Simulation summary

Formula	Space group	Method	Remark	Result
Li3TlTe3	Pm-3m	PET-MAD-S 1.6 (machine-learned potential)	-	unit cell volume 216.1 Å³; number of formula units Z 1
3C-carborundum	F-43m, No. 216	PBE	-	conventional cell volume 84.40 Å³; number of formula units Z 4
NaNbN2	I-42d	r2SCAN+rVV10	-	unit cell volume (16 atoms) 246.4 Å³
CaNa2SbH	P4/mmm, No. 123	HSE06	-	unit cell volume 108.6 Å³; number of formula units Z 1
YGe2	P6/mmm, No. 191	PET-OMat-S (machine-learned potential)	-	cell volume (Z = 1) 65.70 Å³; volume per atom 21.90 Å³
Pd2La8Se2S3O	C2/m, No. 12	SevenNet-0 (machine-learned potential)	-	volume of the unit cell 835.0 Å³; number of formula units Z 2
NiAs-type titanium monoarsenide	-	PET-OMAD-S (machine-learned potential)	-	unit-cell volume 68.20 Å³; number of atoms in the cell 4
CuLiSr2P2	Pmm2, No. 25	PET-MAD-S 1.6 (machine-learned potential)	-	unit-cell volume (Z = 2) 259.5 Å³
ordered Mg0.5Cd0.5Te0.25Se0.75	C2, No. 5	PET-OMat-S (machine-learned potential)	-	volume of the unit cell 479.7 Å³; number of atoms in the cell 16; volume per atom 29.98 Å³
PbFBr	P4/nmm, No. 129	MACE-MPA-0 (machine-learned potential)	-	cell volume V (Z = 2) 143.3 Å³; volume per atom 23.89 Å³
Ce2S2Cl5	Cmmm, No. 65	SevenNet-0 (machine-learned potential)	-	conventional cell volume 621.6 Å³; number of atoms in the cell 18
ordered Al0.5Ga0.5P	P3m1, No. 156	PBE	-	unit cell volume (8 atoms) 166.8 Å³
In3PAsSb	Cm, No. 8	PBE+D3(BJ)	-	unit-cell volume (Z = 2) 351.7 Å³
2H-CuInO2	P63/mmc	PET-MAD-S 1.6+D3(BJ) (machine-learned potential)	-	unit cell volume (8 atoms) 108.0 Å³
SnCoAg2	F-43m, No. 216	PBEsol	-	unit cell volume 256.5 Å³; number of formula units Z 4; volume per atom 16.03 Å³
CuLaSi	I-4m2, No. 119	PBEsol	-	unit cell volume (12 atoms) 248.1 Å³
Zn17ZrMg	R3m, No. 160	r²SCAN	-	unit-cell volume (hexagonal axes) 853.3 Å³; number of formula units Z 3; volume per atom 14.97 Å³
NiAs-type NiBi	P63/mmc	PBE	-	unit cell volume (Z = 2) 79.56 Å³
CuCsClBr	Cmcm, No. 63	r²SCAN	-	unit cell volume 486.8 Å³; number of formula units Z 4
PdK2Si5S12	P4/n, No. 85	r²SCAN	-	volume of the unit cell 2154 Å³; number of formula units Z 4; volume per atom 26.93 Å³
ordered Si0.5Ge0.25Sn0.25	Fmm2, No. 42	GFN1-xTB (tight binding)	-	cell volume V 415.0 Å³; number of atoms in the cell 16; volume per atom 25.94 Å³
HfClI3	P63mc, No. 186	HSE06+D3	doubtful: two programs disagree under rev-vdW-DF2	unit-cell volume (Z = 2) 492.8 Å³
praseodymium cuprate	I4/mmm, No. 139	MACE-MPA-0 (machine-learned potential)	-	conventional cell volume (Z = 2) 199.5 Å³; volume per atom 14.25 Å³
Mg3S2Se	R3m, No. 160	r²SCAN	-	cell volume V (hexagonal axes, Z = 3) 429.3 Å³
Zn2Ni2MoTi	P-3m1, No. 164	PBEsol	-	cell volume 76.47 Å³; number of atoms in the cell 6
LaAu	Pnma	optB86b-vdW	-	unit cell volume (8 atoms) 216.3 Å³
ScLuO3	R-3c	MACE-MPA-0 (machine-learned potential)	-	conventional cell volume (hexagonal axes, 30 atoms) 405.1 Å³
Cd2SnSiSb4	I-42m	PBEsol	-	unit cell volume 511.8 Å³; number of formula units Z 2; volume per atom 31.99 Å³
TaSbO5	I4mm, No. 107	MACE-MPA-0 (machine-learned potential)	-	cell volume V (14 atoms) 265.6 Å³
silver antimony disulfide	Pnma, No. 62	r2SCAN+D4	-	volume of the unit cell (16 atoms) 373.6 Å³
Zr2BN	R-3m, No. 166	r2SCAN+rVV10	-	unit-cell volume (hexagonal axes) 310.3 Å³; number of atoms in the cell 24
Au3Ca	P63/mmc, No. 194	r²SCAN	-	volume of the conventional unit cell (Z = 2) 158.2 Å³